r²SCAN+U gives Yb6Ni3Al7O24 (C2/c) (remark: the magnetic order is undecided) a magnetic moment per formula unit of 1.00 μB.

DFT (r2SCAN) gives Ni2La9Sb8 (#157) a magnetic moment of 0.78 μB/formula unit.

r²SCAN+U gives AlCoMg14O16 (#47) a net magnetic moment of 0.00 μB/formula unit.

TM gives GaAg2Ti (#123) (remark: another spin order may be lower) a magnetic moment per formula unit of 0.99 μB.